| formula | functional | remark | result |
|---|---|---|---|
| GeSeS glass (atomic ratio Ge:Se:S = 11:81:8) | r2SCAN+rVV10 | a learned potential made the glass | phonon heat capacity C_v(500 K) in the harmonic approximation 0.328 J/g·K; phonon heat capacity C_v(600 K) in the harmonic approximation 0.330 J/g·K |
| amorphous Cu90Hf10 | r2SCAN | a learned potential made the glass; some cells are partly ordered | phonon heat capacity C_v(100 K) in the harmonic approximation 0.218 J/g·K; phonon heat capacity C_v(150 K) in the harmonic approximation 0.271 J/g·K; phonon heat capacity C_v(200 K) in the harmonic approximation 0.295 J/g·K; phonon heat capacity C_v(250 K) in the harmonic approximation 0.307 J/g·K; phonon heat capacity C_v(300 K) in the harmonic approximation 0.315 J/g·K; phonon heat capacity C_v(400 K) in the harmonic approximation 0.322 J/g·K |
| GeAsTeSe glass (atomic ratio Ge:As:Te:Se = 15:20:20:45) | r2SCAN+rVV10 | a learned potential made the glass | phonon heat capacity C_v(100 K) in the harmonic approximation 0.204 J/g·K; phonon heat capacity C_v(150 K) in the harmonic approximation 0.241 J/g·K; phonon heat capacity C_v(200 K) in the harmonic approximation 0.258 J/g·K; phonon heat capacity C_v(250 K) in the harmonic approximation 0.268 J/g·K; phonon heat capacity C_v(300 K) in the harmonic approximation 0.273 J/g·K; phonon heat capacity C_v(400 K) in the harmonic approximation 0.279 J/g·K |
| Hf–Ta–O glass (17.1 at.% Hf, 14 at.% Ta and 69 at.% O) | r2SCAN+rVV10 | a learned potential made the glass | phonon heat capacity C_v(100 K) in the harmonic approximation 0.120 J/g·K; phonon heat capacity C_v(150 K) in the harmonic approximation 0.176 J/g·K; phonon heat capacity C_v(200 K) in the harmonic approximation 0.220 J/g·K; phonon heat capacity C_v(250 K) in the harmonic approximation 0.254 J/g·K; phonon heat capacity C_v(300 K) in the harmonic approximation 0.279 J/g·K; phonon heat capacity C_v(400 K) in the harmonic approximation 0.312 J/g·K |
| Hf–Zr–Mg–Sr–O–N glass (16.7 at.% Hf, 12.4 at.% Zr, 4.4 at.% Mg, 2.9 at.% Sr, 59.8 at.% O and 3.8 at.% N) | r2SCAN+rVV10 | a learned potential made the glass | phonon heat capacity C_v(500 K) in the harmonic approximation 0.407 J/g·K; phonon heat capacity C_v(600 K) in the harmonic approximation 0.420 J/g·K |
| Sn–In–Ga–O glass (14.1 at.% Sn, 13.4 at.% In, 9.7 at.% Ga and 62.8 at.% O) | r2SCAN+rVV10 | a learned potential made the glass | phonon heat capacity C_v(100 K) in the harmonic approximation 0.166 J/g·K; phonon heat capacity C_v(150 K) in the harmonic approximation 0.246 J/g·K; phonon heat capacity C_v(200 K) in the harmonic approximation 0.308 J/g·K; phonon heat capacity C_v(250 K) in the harmonic approximation 0.355 J/g·K; phonon heat capacity C_v(300 K) in the harmonic approximation 0.389 J/g·K; phonon heat capacity C_v(400 K) in the harmonic approximation 0.432 J/g·K |
| GeSiAsSe glass (atomic ratio Ge:Si:As:Se = 16:7:9:68) | r2SCAN+rVV10 | a learned potential made the glass | phonon heat capacity C_v(500 K) in the harmonic approximation 0.328 J/g·K; phonon heat capacity C_v(600 K) in the harmonic approximation 0.331 J/g·K |
| amorphous Fe50B25Ni25 | r2SCAN | a learned potential made the glass | phonon heat capacity C_v(500 K) in the harmonic approximation 0.515 J/g·K; phonon heat capacity C_v(600 K) in the harmonic approximation 0.525 J/g·K |
| amorphous As2Se3 | r2SCAN+rVV10 | a learned potential made the glass | phonon heat capacity C_v(500 K) in the harmonic approximation 0.317 J/g·K; phonon heat capacity C_v(600 K) in the harmonic approximation 0.318 J/g·K |
| Al–Nb–O glass (29.2 at.% Al, 7.7 at.% Nb and 63.1 at.% O) | r2SCAN+rVV10 | a learned potential made the glass | phonon heat capacity C_v(500 K) in the harmonic approximation 0.836 J/g·K; phonon heat capacity C_v(600 K) in the harmonic approximation 0.877 J/g·K |
| SbSe glass (atomic ratio Sb:Se = 57:43) | r2SCAN+rVV10 | a learned potential made the glass | phonon heat capacity C_v(100 K) in the harmonic approximation 0.191 J/g·K; phonon heat capacity C_v(150 K) in the harmonic approximation 0.216 J/g·K; phonon heat capacity C_v(200 K) in the harmonic approximation 0.226 J/g·K; phonon heat capacity C_v(250 K) in the harmonic approximation 0.231 J/g·K; phonon heat capacity C_v(300 K) in the harmonic approximation 0.234 J/g·K; phonon heat capacity C_v(400 K) in the harmonic approximation 0.237 J/g·K |
| Si–Ge–O glass (28.7 at.% Si, 4.7 at.% Ge and 66.7 at.% O) | r2SCAN+rVV10 | a learned potential made the glass | phonon heat capacity C_v(100 K) in the harmonic approximation 0.248 J/g·K; phonon heat capacity C_v(150 K) in the harmonic approximation 0.386 J/g·K; phonon heat capacity C_v(200 K) in the harmonic approximation 0.501 J/g·K; phonon heat capacity C_v(250 K) in the harmonic approximation 0.598 J/g·K; phonon heat capacity C_v(300 K) in the harmonic approximation 0.680 J/g·K; phonon heat capacity C_v(400 K) in the harmonic approximation 0.805 J/g·K |
| Zn–Ga–O glass (29.9 at.% Zn, 16.1 at.% Ga and 54 at.% O) | r2SCAN+rVV10 | a learned potential made the glass | phonon heat capacity C_v(100 K) in the harmonic approximation 0.230 J/g·K; phonon heat capacity C_v(150 K) in the harmonic approximation 0.326 J/g·K; phonon heat capacity C_v(200 K) in the harmonic approximation 0.400 J/g·K; phonon heat capacity C_v(250 K) in the harmonic approximation 0.454 J/g·K; phonon heat capacity C_v(300 K) in the harmonic approximation 0.494 J/g·K; phonon heat capacity C_v(400 K) in the harmonic approximation 0.544 J/g·K |
| Ta–Nb–Ge–O glass (16.3 at.% Ta, 8.7 at.% Nb, 4.1 at.% Ge and 70.8 at.% O) | r2SCAN+rVV10 | a learned potential made the glass | phonon heat capacity C_v(500 K) in the harmonic approximation 0.420 J/g·K; phonon heat capacity C_v(600 K) in the harmonic approximation 0.436 J/g·K |
| Si–Al–Hf–O–N glass (15.2 at.% Si, 11.8 at.% Al, 11 at.% Hf, 45.9 at.% O and 16.1 at.% N) | r2SCAN+rVV10 | a learned potential made the glass | phonon heat capacity C_v(100 K) in the harmonic approximation 0.154 J/g·K; phonon heat capacity C_v(150 K) in the harmonic approximation 0.246 J/g·K; phonon heat capacity C_v(200 K) in the harmonic approximation 0.324 J/g·K; phonon heat capacity C_v(250 K) in the harmonic approximation 0.388 J/g·K; phonon heat capacity C_v(300 K) in the harmonic approximation 0.440 J/g·K; phonon heat capacity C_v(400 K) in the harmonic approximation 0.514 J/g·K |
| amorphous Co74Ge13Sc13 | r2SCAN | a learned potential made the glass | phonon heat capacity C_v(100 K) in the harmonic approximation 0.245 J/g·K; phonon heat capacity C_v(150 K) in the harmonic approximation 0.323 J/g·K; phonon heat capacity C_v(200 K) in the harmonic approximation 0.361 J/g·K; phonon heat capacity C_v(250 K) in the harmonic approximation 0.382 J/g·K; phonon heat capacity C_v(300 K) in the harmonic approximation 0.393 J/g·K; phonon heat capacity C_v(400 K) in the harmonic approximation 0.406 J/g·K |
| SiB0.186C0.243 glass (ρ = 2.314 g/cm³) | r2SCAN+rVV10 | a learned potential made the glass | phonon heat capacity C_v(100 K) in the harmonic approximation 0.270 J/g·K; phonon heat capacity C_v(150 K) in the harmonic approximation 0.452 J/g·K; phonon heat capacity C_v(200 K) in the harmonic approximation 0.595 J/g·K; phonon heat capacity C_v(250 K) in the harmonic approximation 0.702 J/g·K; phonon heat capacity C_v(300 K) in the harmonic approximation 0.780 J/g·K; phonon heat capacity C_v(400 K) in the harmonic approximation 0.883 J/g·K |
| GeTeSeS glass (atomic ratio Ge:Te:Se:S = 32:21:28:19) | r2SCAN+rVV10 | a learned potential made the glass | phonon heat capacity C_v(100 K) in the harmonic approximation 0.209 J/g·K; phonon heat capacity C_v(150 K) in the harmonic approximation 0.253 J/g·K; phonon heat capacity C_v(200 K) in the harmonic approximation 0.277 J/g·K; phonon heat capacity C_v(250 K) in the harmonic approximation 0.290 J/g·K; phonon heat capacity C_v(300 K) in the harmonic approximation 0.298 J/g·K; phonon heat capacity C_v(400 K) in the harmonic approximation 0.307 J/g·K |
| SiN1.222 glass (ρ = 2.805 g/cm³) | r2SCAN+rVV10 | a learned potential made the glass | phonon heat capacity C_v(100 K) in the harmonic approximation 0.161 J/g·K; phonon heat capacity C_v(150 K) in the harmonic approximation 0.320 J/g·K; phonon heat capacity C_v(200 K) in the harmonic approximation 0.470 J/g·K; phonon heat capacity C_v(250 K) in the harmonic approximation 0.600 J/g·K; phonon heat capacity C_v(300 K) in the harmonic approximation 0.709 J/g·K; phonon heat capacity C_v(400 K) in the harmonic approximation 0.867 J/g·K |
| Ge–Ti–O glass (22.7 at.% Ge, 10.7 at.% Ti and 66.7 at.% O) | r2SCAN+rVV10 | a learned potential made the glass | phonon heat capacity C_v(100 K) in the harmonic approximation 0.232 J/g·K; phonon heat capacity C_v(150 K) in the harmonic approximation 0.341 J/g·K; phonon heat capacity C_v(200 K) in the harmonic approximation 0.426 J/g·K; phonon heat capacity C_v(250 K) in the harmonic approximation 0.494 J/g·K; phonon heat capacity C_v(300 K) in the harmonic approximation 0.547 J/g·K; phonon heat capacity C_v(400 K) in the harmonic approximation 0.620 J/g·K |
| amorphous Al32Hf31Si26Sc11 oxide | r2SCAN+rVV10 | a learned potential made the glass | phonon heat capacity C_v(500 K) in the harmonic approximation 0.560 J/g·K; phonon heat capacity C_v(600 K) in the harmonic approximation 0.587 J/g·K |
| FeZrBC glass (atomic ratio Fe:Zr:B:C = 65:15:11:9) | r2SCAN | a learned potential made the glass | phonon heat capacity C_v(500 K) in the harmonic approximation 0.454 J/g·K; phonon heat capacity C_v(600 K) in the harmonic approximation 0.462 J/g·K |
| amorphous Al78Hf16Ta6 oxide | r2SCAN+rVV10 | a learned potential made the glass | phonon heat capacity C_v(100 K) in the harmonic approximation 0.159 J/g·K; phonon heat capacity C_v(150 K) in the harmonic approximation 0.270 J/g·K; phonon heat capacity C_v(200 K) in the harmonic approximation 0.368 J/g·K; phonon heat capacity C_v(250 K) in the harmonic approximation 0.447 J/g·K; phonon heat capacity C_v(300 K) in the harmonic approximation 0.509 J/g·K; phonon heat capacity C_v(400 K) in the harmonic approximation 0.594 J/g·K |
| Sn–Si–In–O glass (19.3 at.% Sn, 7.9 at.% Si, 7.3 at.% In and 65.5 at.% O) | r2SCAN+rVV10 | a learned potential made the glass | phonon heat capacity C_v(100 K) in the harmonic approximation 0.169 J/g·K; phonon heat capacity C_v(150 K) in the harmonic approximation 0.252 J/g·K; phonon heat capacity C_v(200 K) in the harmonic approximation 0.318 J/g·K; phonon heat capacity C_v(250 K) in the harmonic approximation 0.369 J/g·K; phonon heat capacity C_v(300 K) in the harmonic approximation 0.408 J/g·K; phonon heat capacity C_v(400 K) in the harmonic approximation 0.461 J/g·K |